We ran PBE on BaEuO2 (Fd-3m) and found that its magnetic moment is 6.89 μB/formula unit.
We ran r²SCAN on Mg2SnSiP4 (I-4) and found that its magnetic moment is 0.00 μB/formula unit.
When Co4Ni5H (I4/mmm) is calculated with r²SCAN, the total spin moment is 10.64 μB per formula unit.
We ran r²SCAN+U on MnTaO4 (C2/m) and found that its magnetic moment per formula unit is 0.00 μB.
We ran HSE06 on NaSr7Ag8(AsO4)8 (Cm) (remark: the magnetic order is undecided) and found that its net moment is 1.00 μB/formula unit.
When ZrIr5Te2 (I4/mmm) is calculated with PBE, the net magnetic moment per f.u. is 0.00 μ_B.
We ran LDA on TiVO4 (I-4m2) and found that its magnetic moment per formula unit is 0.90 μB.
When MnAu5Al (P4/mmm) is calculated with r²SCAN, the magnetic moment is 0.00 μB/formula unit.
When CaTe (P63/mmc) is calculated with r²SCAN, the net moment per formula unit is 0.00 μB.
When Ni2AlO4 (Fd-3m) is calculated with r²SCAN, the magnetic moment is 3.00 μB per formula unit.
When Mg3(SO4)2(SeO4) (Cmcm) is calculated with r²SCAN, the magnetic moment is 0.00 μB per formula unit.
When YTeBr (Pmmn) is calculated with r²SCAN+rVV10, the magnetic moment per formula unit is 0.00 μB.
When CoNi5 (C2/m) is calculated with MS2, the total spin moment per formula unit is 5.36 μB.
We ran PBEsol on MnPd4Al5 (P4/mmm) (remark: other calculations of this phase find no net moment) and found that its net magnetic moment is 1.19 μB per formula unit.
We ran HISS on Cs2InCrI2Cl4 (I4/mmm) (remark: another spin order may be lower) and found that its net magnetic moment is 3.0 μB per formula unit.
We ran r²SCAN+rVV10 on defect chalcopyrite ZnIn2Se4 and found that its net magnetic moment is 0.00 μB per formula unit.
When Mg4As2Te (R-3m) is calculated with r²SCAN+rVV10, the net magnetic moment per f.u. is 0.00 μ_B.
When LaPt5Ge3 (Cmcm) is calculated with r²SCAN, the total magnetic moment per formula unit is 0.00 μB.
When FeRh2In (Fm-3m) is calculated with LDA, the magnetic moment per formula unit is 4.21 μB.
When Pb16PdZr3Ti12O48 (Pm) is calculated with r²SCANh, the magnetic moment is 0.00 μB per formula unit.
When UFeGa5 (P4/mmm) is calculated with PBEsol (remark: other calculations of this phase find no net moment), the magnetic moment per formula unit is 1.12 μB.
When NaLiMgCoF6 (R3) is calculated with CAM-B3LYP (remark: another spin order may be lower), the magnetic moment is 3.0 μB/formula unit.
When Ni3Pd12Cu (P4/mmm) is calculated with r²SCAN, the magnetic moment is 6.63 μB/formula unit.
We ran r²SCAN+rVV10 on Ta5S2 (I4/mmm) and found that its net magnetic moment per f.u. is 0.00 μ_B.